First-principles data

Q: What does HSE06+BSE give for NaHSe [P4mm]?
A: The electron–hole binding energy of the lowest direct excitonic state is 0.841 eV.

Q: What does G0W0+BSE give for AlSbO4 [Cmcm]?
A: The electron–hole binding energy of the lowest direct excitonic state is 0.532 eV and the index of refraction at 589 nm (excitons included) is 1.885.

Q: What does G0W0+BSE give for GaPbIO6 [P312]?
A: The electron–hole binding energy of the lowest direct excitonic state is 0.533 eV, the spectral position of the lowest-energy bright exciton is 4.291 eV and the index of refraction at 589 nm (excitons included) is 2.014.

Q: What does HSE06+BSE give for ZrSiO4 [I41/amd] (+4.5% biaxial strain in the (110) plane)?
A: The electron–hole binding energy of the lowest direct excitonic state is 0.862 eV, the spectral position of the lowest-energy bright exciton is 5.491 eV and the index of refraction at 589 nm (excitons included) is 2.066.
In experiments on unstrained ZrSiO4 (zircon, I41/amd), the refractive index is 1.92 (at 589 nm, 298 K).

Task: estimate the HSE06+BSE result for ZnGaF5 [Immm] (-1.5% uniaxial strain along [100]).
Answer: electron–hole binding energy of the lowest direct excitonic state 1.335 eV and index of refraction at 589 nm (excitons included) 1.528

Task: estimate the HSE06+BSE result for SrSbAsO6 [P312] ([1-100], [0001] shear strain component = +3%).
Answer: electron–hole binding energy of the lowest direct excitonic state 0.769 eV, R(589 nm) 10.31 % and index of refraction at 589 nm 1.946

Task: estimate the HSE06+BSE result for RbAlSe2O8 [P-3m1] (at 4 GPa).
Answer: electron–hole binding energy of the lowest direct excitonic state 1.544 eV and index of refraction at 589 nm (excitons included) 1.728

Task: estimate the G0W0+BSE result for CSe2 [P4_2/mnm].
Answer: electron–hole binding energy of the lowest direct excitonic state 1.602 eV, spectral position of the lowest-energy bright exciton 3.131 eV and index of refraction at 589 nm (excitons included) 2.049

Q: What does HSE06+BSE give for BaNb2O6 [C2/m]?
A: The electron–hole binding energy of the lowest direct excitonic state is 0.990 eV and the index of refraction at 589 nm (excitons included) is 2.106.

Task: estimate the HSE06+BSE result for Si2H2Cl4 [P21/c] (+1.5% uniaxial strain along [001], other dimensions held).
Answer: electron–hole binding energy of the lowest direct excitonic state 1.749 eV, spectral position of the lowest-energy bright exciton 4.103 eV and index of refraction at 589 nm (excitons included) 1.823

Task: estimate the HSE06+BSE result for CsInSnF6 [P312].
Answer: electron–hole binding energy of the lowest direct excitonic state 1.762 eV, spectral position of the lowest-energy bright exciton 3.042 eV and index of refraction at 589 nm (excitons included) 1.808

Task: estimate the G0W0+BSE result for SiH4 [C2/c].
Answer: electron–hole binding energy of the lowest direct excitonic state 1.594 eV, spectral position of the lowest-energy bright exciton 8.256 eV and index of refraction at 589 nm (excitons included) 1.623

Task: estimate the evGW+BSE result for MgC2 [P4_2/mnm].
Answer: electron–hole binding energy of the lowest direct excitonic state 0.478 eV and index of refraction at 589 nm (excitons included) 1.962

Task: estimate the HSE06+BSE result for SrCaF4 [P4/mmm].
Answer: electron–hole binding energy of the lowest direct excitonic state 1.275 eV, spectral position of the lowest-energy bright exciton 7.890 eV and index of refraction at 589 nm (excitons included) 1.548

Q: What does HSE06+BSE give for SrSbBiO6 [P312]?
A: The electron–hole binding energy of the lowest direct excitonic state is 0.918 eV and the spectral position of the lowest-energy bright exciton is 2.865 eV.

Task: estimate the HSE06+BSE result for Cs2GeF2Cl4 [I4/mmm].
Answer: electron–hole binding energy of the lowest direct excitonic state 1.759 eV, spectral position of the lowest-energy bright exciton 3.495 eV and index of refraction at 589 nm (excitons included) 1.739

Q: What does HSE06+BSE give for Mg4TeO7 [R3]?
A: The electron–hole binding energy of the lowest direct excitonic state is 1.480 eV and the spectral position of the lowest-energy bright exciton is 2.187 eV.

Q: What does HSE06+BSE give for Sr3V2O8 [C2/m] (on the lattice of Ca3V2O8)?
A: The electron–hole binding energy of the lowest direct excitonic state is 1.762 eV, the spectral position of the lowest-energy bright exciton is 4.214 eV and the index of refraction at 589 nm (excitons included) is 2.023.

Q: What does HSE06+BSE give for tetragonal YOF [P4/nmm]?
A: The electron–hole binding energy of the lowest direct excitonic state is 1.049 eV, the spectral position of the lowest-energy bright exciton is 6.109 eV and the index of refraction at 589 nm (excitons included) is 1.894.
Measurements on it find a refractive index of 1.682 (tetragonal, at 589 nm, least principal value).

Task: estimate the HSE06+BSE result for Li2CuPS4 [I-42m].
Answer: electron–hole binding energy of the lowest direct excitonic state 0.365 eV, spectral position of the lowest-energy bright exciton 2.706 eV, strong-absorption onset (α = 10 μm⁻¹) 2.615 eV, R(589 nm) 20.50 % and index of refraction at 589 nm 2.655

Q: What does G0W0+BSE give for KAuICl [R3m]?
A: The electron–hole binding energy of the lowest direct excitonic state is 2.073 eV and the index of refraction at 589 nm (excitons included) is 1.688.

Q: What does HSE06+BSE give for MgGeO3 [P2_1/m]?
A: The electron–hole binding energy of the lowest direct excitonic state is 0.898 eV, the spectral position of the lowest-energy bright exciton is 4.519 eV and the index of refraction at 589 nm (excitons included) is 1.762.
When MgGeO3 (phase not stated) is measured, the refractive index is 1.759 (at 589 nm, greatest principal value).

Task: estimate the HSE06+BSE result for CaLi2S2 [P-3m1].
Answer: electron–hole binding energy of the lowest direct excitonic state 0.535 eV, spectral position of the lowest-energy bright exciton 4.644 eV and index of refraction at 589 nm (excitons included) 2.328

Q: What does HSE06+BSE give for titanite-type CaSi2O5?
A: The electron–hole binding energy of the lowest direct excitonic state is 0.759 eV and the index of refraction at 589 nm (excitons included) is 1.762.

Task: estimate the G0W0+BSE result for the CaAl2Se4(100) surface [I422] (film thickness 3.7 Å).
Answer: electron–hole binding energy of the lowest direct excitonic state 1.559 eV and spectral position of the lowest-energy bright exciton 4.591 eV

Q: What does HSE06+BSE give for ZnN6 [C2]?
A: The electron–hole binding energy of the lowest direct excitonic state is 2.288 eV.

Task: estimate the HSE06+BSE result for TeO2 [C2/c].
Answer: electron–hole binding energy of the lowest direct excitonic state 0.746 eV, spectral position of the lowest-energy bright exciton 4.033 eV and index of refraction at 589 nm (excitons included) 2.357
As measured, TeO2 (phase not stated) has a refractive index of 2.26 (at 633 nm, circularly polarised light).

Task: estimate the HSE06+BSE result for tetragonal BaMoO4.
Answer: electron–hole binding energy of the lowest direct excitonic state 2.012 eV, spectral position of the lowest-energy bright exciton 3.906 eV and index of refraction at 589 nm (excitons included) 1.982

Task: estimate the HSE06+BSE result for fcc Ar [Fm-3m] ((111) biaxial strain, ε = -0.8%).
Answer: electron–hole binding energy of the lowest direct excitonic state 2.435 eV, spectral position of the lowest-energy bright exciton 7.766 eV and index of refraction at 589 nm (excitons included) 1.400
In the lab, unstrained Ar (solid, Fm-3m) shows an exciton binding energy of 2.1 eV (Frenkel exciton, gap minus lowest exciton energy) and a refractive index of 1.29 (20 K).

Q: What does HSE06+BSE give for SrMgC2O6 [R-3]?
A: The electron–hole binding energy of the lowest direct excitonic state is 3.486 eV, the spectral position of the lowest-energy bright exciton is 6.303 eV and the index of refraction at 589 nm (excitons included) is 1.676.

Q: What does G0W0+BSE give for ZnO2 [Pa-3]?
A: The electron–hole binding energy of the lowest direct excitonic state is 1.239 eV and the index of refraction at 589 nm (excitons included) is 1.831.

Q: What does HSE06+BSE give for CsPbSbBr6 [P312]?
A: The electron–hole binding energy of the lowest direct excitonic state is 0.964 eV and the spectral position of the lowest-energy bright exciton is 2.738 eV.